Simulation summary

1. fergusonite TaLuO4 (#15), oxygen interstitial, Δμ at the growth limit of lowest defect ΔH_f: r2SCAN with HSE06 band edges (remark: further charges may be stable) charge-state +2 formation energy (E_F at the VB maximum) 1.47 eV, charge-state +1 formation energy (E_F at the VB maximum) 1.95 eV, charge-state 0 formation energy (E_F at the VB maximum) 2.83 eV, charge-state -1 formation energy (E_F at the VB maximum) 5.67 eV, charge-state -2 formation energy (E_F at the VB maximum) 8.43 eV
2. BiCa2F (#14), carbon incorporated on the bismuth sublattice, Δμ at the growth limit of lowest defect ΔH_f: r2SCAN+rVV10 with HSE06 band edges (remark: further charges may be stable) charge-state +3 formation energy (E_F at the VB maximum) 4.13 eV, charge-state +2 formation energy (E_F at the VB maximum) 3.92 eV, charge-state +1 formation energy (E_F at the VB maximum) 4.09 eV, charge-state 0 formation energy (E_F at the VB maximum) 3.37 eV, charge-state -1 formation energy (E_F at the VB maximum) 3.84 eV
3. Be2CdSe3 (#43), lithium incorporated on the beryllium sublattice, 8a site at x = 0, y = 0, z = 0.5, growth conditions giving the lowest defect formation energy: r2SCAN with HSE06 band edges (remark: further charges may be stable) charge-state 0 formation energy (E_F at the VB maximum) 0.59 eV, charge-state -1 formation energy (E_F at the VB maximum) 0.96 eV
4. Zr2SeS3 (#12), antisite selenium on the sulfur sublattice, Wyckoff 4i, x = 0.13, y = 0, z = 0.19, growth conditions giving the defect its lowest formation energy: r2SCAN+rVV10 with HSE06 band edges charge-state 0 formation energy (E_F at the VB maximum) 0.00 eV
5. Zn2MgTe3 (#9), fluorine incorporated on the tellurium sublattice, 4a site at x = 0.37, y = 0.41, z = 0.11, growth conditions giving the lowest defect formation energy: r2SCAN+rVV10 with HSE06 band edges charge-state +1 formation energy (E_F at the VB maximum) 0.57 eV, charge-state 0 formation energy (E_F at the VB maximum) 2.53 eV, charge-state -1 formation energy (E_F at the VB maximum) 3.57 eV, charge-state -2 formation energy (E_F at the VB maximum) 6.40 eV, charge-state -3 formation energy (E_F at the VB maximum) 9.04 eV
6. AgK2SbS4 (#34), antisite potassium on the silver sublattice, 2a site at x = 0, y = 0, z = 0.51, growth conditions giving the lowest defect formation energy: r2SCAN+rVV10 with HSE06 band edges (remark: further charges may be stable) charge-state 0 formation energy (E_F at the VB maximum) 0.59 eV
7. AuSeO3 (#2), fluorine incorporated on the oxygen sublattice, Wyckoff position 2i (0.39, 0.06, 0.82), chemical potentials set by the decomposition products: r2SCAN+rVV10 with HSE06 band edges charge-state +1 formation energy (E_F at the VB maximum) 0.02 eV, charge-state 0 formation energy (E_F at the VB maximum) 1.19 eV, charge-state -1 formation energy (E_F at the VB maximum) 2.77 eV
8. Ta2CdBa3O9 (#164), titanium incorporated on the tantalum sublattice, Δμ at the growth limit of lowest defect ΔH_f: r2SCAN with HSE06 band edges charge-state +1 formation energy (E_F at the VB maximum) -0.28 eV, charge-state 0 formation energy (E_F at the VB maximum) 1.09 eV, charge-state -1 formation energy (E_F at the VB maximum) 2.09 eV
9. TiBa4Sb4 (#137), vacant barium site, Δμ at the growth limit of lowest defect ΔH_f: r2SCAN+rVV10 with HSE06 band edges charge-state +2 formation energy (E_F at the VB maximum) 2.53 eV, charge-state +1 formation energy (E_F at the VB maximum) 2.92 eV, charge-state 0 formation energy (E_F at the VB maximum) 2.71 eV, charge-state -1 formation energy (E_F at the VB maximum) 2.83 eV, charge-state -2 formation energy (E_F at the VB maximum) 3.20 eV
10. Cd2HgS3 (#9), antisite mercury on the cadmium sublattice, 4a site at x = 0.5, y = 0.08, z = 0.5, growth conditions giving the lowest defect formation energy: r2SCAN+rVV10 with HSE06 band edges charge-state +2 formation energy (E_F at the VB maximum) 0.44 eV, charge-state 0 formation energy (E_F at the VB maximum) 0.08 eV
11. TiY4O4Se4 (#12), vacant oxygen site, Wyckoff 4i, x = 0.32, y = 0, z = 0.59, growth conditions giving the defect its lowest formation energy: r2SCAN with HSE06 band edges (remark: further charges may be stable; By its imaginary polar vibration the perfect crystal would distort at 0 K, and these numbers are for the undistorted form) charge-state +2 formation energy (E_F at the VB maximum) -1.49 eV, charge-state +1 formation energy (E_F at the VB maximum) -0.31 eV, charge-state 0 formation energy (E_F at the VB maximum) 0.88 eV
12. MgHgZn2S4 (I-42m), La on Hg's site, in the growth that favours it most: r2SCAN with HSE06 band edges (remark: further charges may be stable) charge-state +1 formation energy (E_F at the VB maximum) 0.25 eV, charge-state -1 formation energy (E_F at the VB maximum) 5.44 eV
13. CdMgTe2 (#122), antisite cadmium on the magnesium sublattice, Δμ at the growth limit of lowest defect ΔH_f: r2SCAN+rVV10 with HSE06 band edges charge-state +2 formation energy (E_F at the VB maximum) 0.65 eV, charge-state +1 formation energy (E_F at the VB maximum) 0.32 eV, charge-state 0 formation energy (E_F at the VB maximum) 0.00 eV
14. BaRh2Si9 (C2/c), P on Si's site, site 4e at 0 0.75 0.25, in the growth that favours it most: r2SCAN with HSE06 band edges (remark: further charges may be stable) charge-state +1 formation energy (E_F at the VB maximum) 0.49 eV, charge-state 0 formation energy (E_F at the VB maximum) 0.82 eV
15. Zr7Ba2O16 (#148), manganese incorporated on the zirconium sublattice, 3a site at x = 0, y = 0, z = 0, growth conditions giving the lowest defect formation energy: r2SCAN with HSE06 band edges charge-state +2 formation energy (E_F at the VB maximum) -0.32 eV, charge-state +1 formation energy (E_F at the VB maximum) 0.46 eV, charge-state -1 formation energy (E_F at the VB maximum) 4.29 eV, charge-state -2 formation energy (E_F at the VB maximum) 7.72 eV
16. scheelite-type VScO4, hydrogen at an interstitial site, Δμ at the growth limit of lowest defect ΔH_f: r2SCAN with HSE06 band edges charge-state +1 formation energy (E_F at the VB maximum) -1.74 eV, charge-state 0 formation energy (E_F at the VB maximum) 1.05 eV
17. V2Sr2O7 (#12), vacant vanadium site, Δμ at the growth limit of lowest defect ΔH_f: r2SCAN with HSE06 band edges charge-state 0 formation energy (E_F at the VB maximum) 5.51 eV, charge-state -1 formation energy (E_F at the VB maximum) 8.26 eV, charge-state -2 formation energy (E_F at the VB maximum) 11.15 eV, charge-state -3 formation energy (E_F at the VB maximum) 15.14 eV, charge-state -4 formation energy (E_F at the VB maximum) 19.63 eV
18. Sc2TeS2 (Immm), F on Te's site, in the growth that favours it most: r2SCAN+rVV10 with HSE06 band edges (remark: further charges may be stable) charge-state +1 formation energy (E_F at the VB maximum) 0.39 eV, charge-state 0 formation energy (E_F at the VB maximum) 1.90 eV
19. ZnSnF6 (R-3), Al on Sn's site, in the growth that favours it most: r2SCAN with HSE06 band edges (remark: further charges may be stable) charge-state -1 formation energy (E_F at the VB maximum) 3.62 eV
20. K3B6O10Br (#160), hydrogen at an interstitial site, Δμ at the growth limit of lowest defect ΔH_f: r2SCAN with HSE06 band edges (remark: further charges may be stable) charge-state +1 formation energy (E_F at the VB maximum) -1.10 eV, charge-state -1 formation energy (E_F at the VB maximum) 5.50 eV
21. chalcopyrite CuAlS2 (I-42d), Al vacancy, in the growth that favours it most: r2SCAN with HSE06 band edges charge-state -3 formation energy (E_F at the VB maximum) 6.12 eV
22. double perovskite ScBa2SbO6, manganese incorporated on the scandium sublattice, Δμ at the growth limit of lowest defect ΔH_f: r2SCAN with HSE06 band edges charge-state +4 formation energy (E_F at the VB maximum) -1.77 eV
23. Rh2ZnO4 spinel, carbon incorporated on the oxygen sublattice, Δμ at the growth limit of lowest defect ΔH_f: r2SCAN with HSE06 band edges charge-state -2 formation energy (E_F at the VB maximum) 8.13 eV
24. BiYO3 (#62), lead incorporated on the bismuth sublattice, Δμ at the growth limit of lowest defect ΔH_f: r2SCAN with HSE06 band edges charge-state 0 formation energy (E_F at the VB maximum) 0.71 eV, charge-state -1 formation energy (E_F at the VB maximum) 1.64 eV
25. antiperovskite SnCa3O (#221), oxygen interstitial, Δμ at the growth limit of lowest defect ΔH_f: r2SCAN with HSE06 band edges charge-state +1 formation energy (E_F at the VB maximum) 2.87 eV, charge-state 0 formation energy (E_F at the VB maximum) 2.24 eV, charge-state -1 formation energy (E_F at the VB maximum) 2.77 eV, charge-state -2 formation energy (E_F at the VB maximum) 3.69 eV
26. SrCu2O4 (I41/a), La on Sr's site, in equilibrium with the phases into which the crystal would decompose: r2SCAN with HSE06 band edges (remark: further charges may be stable) charge-state +1 formation energy (E_F at the VB maximum) -1.93 eV
27. Bi4Cu3La3 (#220), lanthanum interstitial, Δμ at the growth limit of lowest defect ΔH_f: r2SCAN+rVV10 with HSE06 band edges (remark: further charges may be stable) charge-state +4 formation energy (E_F at the VB maximum) 5.14 eV, charge-state +3 formation energy (E_F at the VB maximum) 5.40 eV
28. Cu2GeSe3 (#9), aluminum incorporated on the germanium sublattice, Δμ at the growth limit of lowest defect ΔH_f: r2SCAN with HSE06 band edges (remark: further charges may be stable) charge-state -1 formation energy (E_F at the VB maximum) 0.55 eV
29. r-BS (R-3m), interstitial H, in the growth that favours it most: r2SCAN+rVV10 with HSE06 band edges charge-state +1 formation energy (E_F at the VB maximum) 1.45 eV, charge-state 0 formation energy (E_F at the VB maximum) 3.02 eV, charge-state -1 formation energy (E_F at the VB maximum) 4.75 eV
30. HfMg2O4 (#12), dysprosium incorporated on the magnesium sublattice, Δμ at the growth limit of lowest defect ΔH_f: r2SCAN with HSE06 band edges (remark: further charges may be stable) charge-state +1 formation energy (E_F at the VB maximum) -3.15 eV, charge-state 0 formation energy (E_F at the VB maximum) 1.49 eV, charge-state -1 formation energy (E_F at the VB maximum) 7.50 eV
31. Mg2B24C (P-4n2), B vacancy, site 8i at 0.08 0.33 0.6, in the growth that favours it most: r2SCAN with HSE06 band edges charge-state -1 formation energy (E_F at the VB maximum) 4.98 eV, charge-state -2 formation energy (E_F at the VB maximum) 6.92 eV, charge-state -3 formation energy (E_F at the VB maximum) 10.22 eV
32. β-PbO, vacant lead site, Δμ at the growth limit of lowest defect ΔH_f: r2SCAN+rVV10 with HSE06 band edges charge-state -2 formation energy (E_F at the VB maximum) 4.55 eV